First-principles data

compound  space group  case  functional  remark  result
Ag<sub>2</sub>HgGeSe<sub>3</sub>S  Cm, monoclinic  positive charge carriers (holes)  HSE06+SOC  -  highest power factor over relaxation time (with a coefficient of at least 100 microvolt per K, 300 K) 11 ×10¹⁰ W/(m K² s)
iridium phosphide (IrP<sub>2</sub>)  P2<sub>1</sub>/c, monoclinic  electrons as charge carriers  HSE06+SOC  -  highest power factor over relaxation time (300 K) 4.1 ×10¹⁰ W/(m K² s); highest power factor over relaxation time (600 K) 11 ×10¹⁰ W/(m K² s); highest power factor over relaxation time (900 K) 22 ×10¹⁰ W/(m K² s)
rubidium dysprosium sulfide (RbDyS<sub>2</sub>)  R-3m, rhombohedral  positive charge carriers (holes)  r²SCAN+SOC  -  highest power factor over relaxation time (300 K) 7.8 ×10¹⁰ W/(m K² s); highest power factor over relaxation time (600 K) 19 ×10¹⁰ W/(m K² s); highest power factor over relaxation time (900 K) 37 ×10¹⁰ W/(m K² s)
sodium zinc oxide (Na<sub>2</sub>Zn<sub>2</sub>O<sub>3</sub>)  P2<sub>1</sub>/c, monoclinic  positive charge carriers (holes)  r²SCAN+SOC  -  highest power factor over relaxation time (with a coefficient of at least 100 microvolt per K, 300 K) 6.1 ×10¹⁰ W/(m K² s)
strontium tin selenide (SrSnSe<sub>2</sub>)  Cm, monoclinic  positive charge carriers (holes)  r²SCAN+SOC  The undoped crystal's own electrons and holes change the coefficient by 10 μV/K or more up to 10¹⁸ per cm³ at 600 K and up to 10¹⁹ at 900 K, and the second set's often at heavier doping and lower temperature too. Those values hang on the gap, and on giving electrons and holes the same relaxation time. r2SCAN usually makes a gap too narrow. HSE06 gives these bands a gap of 0.62 eV  highest power factor over relaxation time (with a coefficient of at least 100 microvolt per K, 300 K) 3.1 ×10¹⁰ W/(m K² s); highest power factor over relaxation time (with a coefficient of at least 100 microvolt per K, 600 K) 23 ×10¹⁰ W/(m K² s)
C<sub>6</sub>H<sub>4</sub>Ag<sub>2</sub>N<sub>4</sub>  P2<sub>1</sub>/c, monoclinic  positive charge carriers (holes)  HSE06+SOC  -  highest power factor over relaxation time (300 K) 6.1 ×10¹⁰ W/(m K² s)
strontium copper indium sulfide (SrCuInS<sub>3</sub>)  P2<sub>1</sub>/m, monoclinic  electrons as charge carriers  HSE06+SOC  -  highest power factor over relaxation time (300 K) 5.5 ×10¹⁰ W/(m K² s); highest power factor over relaxation time (600 K) 17 ×10¹⁰ W/(m K² s); highest power factor over relaxation time (900 K) 28 ×10¹⁰ W/(m K² s)
Mg<sub>2</sub>OS  Pmmn, orthorhombic  positive charge carriers (holes)  HSE06+SOC  -  highest power factor over relaxation time (300 K) 19 ×10¹⁰ W/(m K² s); highest power factor over relaxation time (600 K) 36 ×10¹⁰ W/(m K² s); highest power factor over relaxation time (900 K) 52 ×10¹⁰ W/(m K² s)
shandite-type Co<sub>3</sub>InSnS<sub>2</sub>  -  positive charge carriers (holes)  r²SCAN+SOC  The undoped crystal's own electrons and holes change the coefficient by 10 μV/K or more up to 10¹⁹ per cm³ at 300 K, up to 10²⁰ at 600 K and up to 10²¹ at 900 K, and the second set's often at heavier doping and lower temperature too. Those values hang on the gap, and on giving electrons and holes the same relaxation time. r2SCAN usually makes a gap too narrow. HSE06 gives these bands a gap of 0.62 eV  highest power factor over relaxation time (300 K) 13 ×10¹⁰ W/(m K² s); highest power factor over relaxation time (600 K) 31 ×10¹⁰ W/(m K² s); highest power factor over relaxation time (900 K) 35 ×10¹⁰ W/(m K² s)
lanthanum titanium oxide (La<sub>4</sub>Ti<sub>3</sub>O<sub>12</sub>)  R-3, rhombohedral  electrons as charge carriers  r²SCAN+SOC  -  highest power factor over relaxation time (300 K) 32 ×10¹⁰ W/(m K² s); highest power factor over relaxation time (600 K) 41 ×10¹⁰ W/(m K² s); highest power factor over relaxation time (900 K) 41 ×10¹⁰ W/(m K² s)
zinc beryllium sulfide (ZnBeS<sub>2</sub>)  Pna2<sub>1</sub>, orthorhombic  electrons as charge carriers  HSE06+SOC  -  highest power factor over relaxation time (300 K) 26 ×10¹⁰ W/(m K² s); highest power factor over relaxation time (600 K) 67 ×10¹⁰ W/(m K² s); highest power factor over relaxation time (900 K) 100 ×10¹⁰ W/(m K² s)
ordered Ba<sub>0.2</sub>Sr<sub>0.8</sub>O  C2/m, monoclinic  electrons as charge carriers  HSE06+SOC  -  highest power factor over relaxation time (300 K) 10 ×10¹⁰ W/(m K² s); highest power factor over relaxation time (600 K) 30 ×10¹⁰ W/(m K² s); highest power factor over relaxation time (900 K) 52 ×10¹⁰ W/(m K² s)
CaBi2O4  C2/c  electrons  hybrid DFT (HSE06)  -  highest power factor over relaxation time (300 K) 7.7 ×10¹⁰ W/(m K² s); highest power factor over relaxation time (600 K) 17 ×10¹⁰ W/(m K² s); highest power factor over relaxation time (900 K) 21 ×10¹⁰ W/(m K² s)
CuAsO<sub>3</sub>  R-3, rhombohedral  positive charge carriers (holes)  HSE06+SOC  The holes are so heavy that they may hop rather than move in bands, which the calculation assumes  highest power factor over relaxation time (600 K) 18 ×10¹⁰ W/(m K² s)
Ge4SeS3  P-1  holes  r²SCAN+SOC  The undoped crystal's own electrons and holes change the coefficient by 10 μV/K or more up to 10¹⁸ per cm³ at 900 K, and the second set's often at heavier doping and lower temperature too. Those values hang on the gap, and on giving electrons and holes the same relaxation time. r2SCAN usually makes a gap too narrow. HSE06 gives these bands a gap of 1.60 eV  highest power factor over relaxation time (300 K) 11 ×10¹⁰ W/(m K² s); highest power factor over relaxation time (600 K) 30 ×10¹⁰ W/(m K² s); highest power factor over relaxation time (900 K) 47 ×10¹⁰ W/(m K² s)
Cd3(BO3)2  Pnnm  holes  HSE06+SOC  -  highest power factor over relaxation time (300 K) 6.5 ×10¹⁰ W/(m K² s); highest power factor over relaxation time (600 K) 18 ×10¹⁰ W/(m K² s); highest power factor over relaxation time (900 K) 28 ×10¹⁰ W/(m K² s)
Ag2ZnSiTe4  I-42m  electrons  r²SCAN+SOC  The undoped crystal's own electrons and holes change the coefficient by 10 μV/K or more up to 10¹⁸ per cm³ at 600 K and up to 10¹⁹ at 900 K, and the second set's often at heavier doping and lower temperature too. Those values hang on the gap, and on giving electrons and holes the same relaxation time. r2SCAN usually makes a gap too narrow. HSE06 gives these bands a gap of 0.75 eV  highest power factor over relaxation time (with a coefficient of at least 100 microvolt per K, 300 K) 4.2 ×10¹⁰ W/(m K² s); highest power factor over relaxation time (with a coefficient of at least 100 microvolt per K, 600 K) 14 ×10¹⁰ W/(m K² s); highest power factor over relaxation time (with a coefficient of at least 100 microvolt per K, 900 K) 31 ×10¹⁰ W/(m K² s)
sodium mercury oxide (Na<sub>2</sub>HgO<sub>2</sub>)  I4/mmm, tetragonal  electrons as charge carriers  r²SCAN+SOC  -  highest power factor over relaxation time (300 K) 20 ×10¹⁰ W/(m K² s); highest power factor over relaxation time (600 K) 40 ×10¹⁰ W/(m K² s); highest power factor over relaxation time (900 K) 58 ×10¹⁰ W/(m K² s)
Bi2TeS2  R3m  holes  HSE06+SOC  -  highest power factor over relaxation time (300 K) 8.2 ×10¹⁰ W/(m K² s); highest power factor over relaxation time (600 K) 25 ×10¹⁰ W/(m K² s); highest power factor over relaxation time (900 K) 50 ×10¹⁰ W/(m K² s)
CaAl<sub>2</sub>As<sub>2</sub>O<sub>7</sub>  R32, rhombohedral  positive charge carriers (holes)  HSE06+SOC  The holes are so heavy that they may hop rather than move in bands, which the calculation assumes  highest power factor over relaxation time (300 K) 14 ×10¹⁰ W/(m K² s); highest power factor over relaxation time (600 K) 20 ×10¹⁰ W/(m K² s); highest power factor over relaxation time (900 K) 23 ×10¹⁰ W/(m K² s)
MgCd2O3  P-3m1  holes  HSE06+SOC  -  highest power factor over relaxation time (300 K) 87 ×10¹⁰ W/(m K² s); highest power factor over relaxation time (600 K) 140 ×10¹⁰ W/(m K² s); highest power factor over relaxation time (900 K) 160 ×10¹⁰ W/(m K² s)
ordered CuBSe<sub>1.5</sub>S<sub>0.5</sub>  C2, monoclinic  electrons as charge carriers  r²SCAN+SOC  -  highest power factor over relaxation time (300 K) 7.5 ×10¹⁰ W/(m K² s); highest power factor over relaxation time (600 K) 25 ×10¹⁰ W/(m K² s); highest power factor over relaxation time (900 K) 48 ×10¹⁰ W/(m K² s)
lanthanum zirconium oxide (La<sub>4</sub>Zr<sub>3</sub>O<sub>12</sub>)  P-1, triclinic  electrons as charge carriers  HSE06+SOC  -  highest power factor over relaxation time (300 K) 8.7 ×10¹⁰ W/(m K² s); highest power factor over relaxation time (600 K) 16 ×10¹⁰ W/(m K² s); highest power factor over relaxation time (900 K) 19 ×10¹⁰ W/(m K² s)
ordered AgAlTe<sub>1.5</sub>Se<sub>0.5</sub>  C2, monoclinic  positive charge carriers (holes)  HSE06+SOC  -  highest power factor over relaxation time (with a coefficient of at least 100 microvolt per K, 300 K) 5.1 ×10¹⁰ W/(m K² s)
CsMgI3  P63/mmc  holes  r²SCAN+SOC  -  highest power factor over relaxation time (300 K) 9.9 ×10¹⁰ W/(m K² s); highest power factor over relaxation time (600 K) 27 ×10¹⁰ W/(m K² s); highest power factor over relaxation time (900 K) 35 ×10¹⁰ W/(m K² s)
BaTeS<sub>3</sub>  Pnma, orthorhombic  electrons as charge carriers  r²SCAN+SOC  -  highest power factor over relaxation time (300 K) 8.9 ×10¹⁰ W/(m K² s); highest power factor over relaxation time (600 K) 16 ×10¹⁰ W/(m K² s); highest power factor over relaxation time (900 K) 22 ×10¹⁰ W/(m K² s)
copper titanium selenide (Cu<sub>4</sub>TiSe<sub>4</sub>)  I-42m, tetragonal  electrons as charge carriers  r²SCAN+SOC  The undoped crystal's own electrons and holes change the coefficient by 10 μV/K or more up to 10¹⁸ per cm³ at 900 K, and the second set's often at heavier doping and lower temperature too. Those values hang on the gap, and on giving electrons and holes the same relaxation time. r2SCAN usually makes a gap too narrow. HSE06 gives these bands a gap of 2.05 eV  highest power factor over relaxation time (300 K) 12 ×10¹⁰ W/(m K² s); highest power factor over relaxation time (600 K) 26 ×10¹⁰ W/(m K² s); highest power factor over relaxation time (900 K) 38 ×10¹⁰ W/(m K² s)
CuCl-IV  -  positive charge carriers (holes)  r²SCAN+SOC  The undoped crystal's own electrons and holes change the coefficient by 10 μV/K or more up to 10¹⁸ per cm³ at 600 K and up to 10¹⁹ at 900 K, and the second set's often at heavier doping and lower temperature too. Those values, of which some even have their sign reversed, hang on the gap, and on giving electrons and holes the same relaxation time. r2SCAN usually makes a gap too narrow. HSE06 gives these bands a gap of 2.13 eV  highest power factor over relaxation time (300 K) 15 ×10¹⁰ W/(m K² s); highest power factor over relaxation time (600 K) 26 ×10¹⁰ W/(m K² s); highest power factor over relaxation time (900 K) 28 ×10¹⁰ W/(m K² s)
Mg2ZnS3  Cc  holes  r²SCAN+SOC  -  highest power factor over relaxation time (300 K) 22 ×10¹⁰ W/(m K² s); highest power factor over relaxation time (600 K) 52 ×10¹⁰ W/(m K² s); highest power factor over relaxation time (900 K) 70 ×10¹⁰ W/(m K² s)
ordered GaSb<sub>0.5</sub>P<sub>0.5</sub>  P-4m2, tetragonal  electrons as charge carriers  r²SCAN+SOC  The undoped crystal's own electrons and holes change the coefficient by 10 μV/K or more up to 10¹⁸ per cm³ at 600 K and up to 10¹⁹ at 900 K, and the second set's often at heavier doping and lower temperature too. Those values hang on the gap, and on giving electrons and holes the same relaxation time. r2SCAN usually makes a gap too narrow. HSE06 gives these bands a gap of 0.68 eV  highest power factor over relaxation time (with a coefficient of at least 100 microvolt per K, 300 K) 4.3 ×10¹⁰ W/(m K² s); highest power factor over relaxation time (with a coefficient of at least 100 microvolt per K, 600 K) 15 ×10¹⁰ W/(m K² s)
barium aluminum silicide (BaAl<sub>2</sub>Si<sub>2</sub>)  Pnma, orthorhombic  positive charge carriers (holes)  r²SCAN+SOC  The undoped crystal's own electrons and holes change the coefficient by 10 μV/K or more up to 10²⁰ per cm³ at 300 K, up to 10²⁰ at 600 K and up to 10²¹ at 900 K, and the second set's often at heavier doping and lower temperature too. Those values, of which some even have their sign reversed, hang on the overlap, and on giving electrons and holes the same relaxation time. r2SCAN can close a real gap. HSE06 gives these bands no gap  highest power factor over relaxation time (300 K) 5.2 ×10¹⁰ W/(m K² s); highest power factor over relaxation time (600 K) 12 ×10¹⁰ W/(m K² s); highest power factor over relaxation time (900 K) 21 ×10¹⁰ W/(m K² s)
ordered Cd<sub>0.6</sub>Zn<sub>0.4</sub>Te<sub>0.2</sub>Se<sub>0.8</sub>  Imm2, orthorhombic  electrons as charge carriers  HSE06+SOC  -  highest power factor over relaxation time (300 K) 1.3 ×10¹⁰ W/(m K² s); highest power factor over relaxation time (600 K) 3.7 ×10¹⁰ W/(m K² s); highest power factor over relaxation time (900 K) 6.6 ×10¹⁰ W/(m K² s)